First-principles data

compound & symmetry & functional & result \\
\hline
Mn(OH)$_{3}$ & Cc & r2SCAN+rVV10 & unit cell volume (Z = 4) 214.2 Å³ \\
ZrV$_{2}$O$_{4}$ & Fd$\bar{3}$m & r2SCAN+U & unit cell volume (Z = 8) 675.4 Å³ \\